Within r²SCAN+rVV10, Tl3InSe2 in C2/m is found to have a resistivity times mean free path along worst axis of 97.6 ×10⁻¹⁶ Ω m². Within r2SCAN, hexagonal Pd₂Si (dipalladium silicide) in P6̄2m, no. 189 is found to have a resistivity times mean free path along worst axis of 22.0 ×10⁻¹⁶ Ω m².